Calculated properties

Experiment gives Li2BaSnS4 (I-42m) a density of 3.52 g/cm³ (tetragonal, calculated from X-ray cell). With r²SCAN, we obtain for Li₂BaSnS₄ (space group I4̄2m) a theoretical density of 3.45 g/cm³, a decomposition energy (negative if stable) of -38 meV per atom and a cohesive energy (E_coh) of 3.99 eV per atom.
Calculations on Ba₂HgO₃ (space group Pnma) with r²SCAN yield a theoretical density of 7.47 g/cm³ and a cohesive energy (E_coh) of 4.17 eV per atom.
With r2SCAN+rVV10, we obtain for KLaGeSe4 (space group P21) a theoretical density of 4.57 g/cm³, a decomposition energy (negative if stable) of -25 meV per atom and a cohesive energy (E_coh) of 4.24 eV per atom.
With r²SCAN, we obtain for MgMn₂Ru (space group F4̄3m) a theoretical density of 6.59 g/cm³, a cohesive energy (E_coh) of 3.66 eV per atom and a DOS at E_F of 0.35 per eV per atom.